ZrSBr (space group Pmmn, No. 59), wavelength: 633, thickness: 10 by PBE, from the optical spectrum -> free-carrier plasma energy 3.54 eV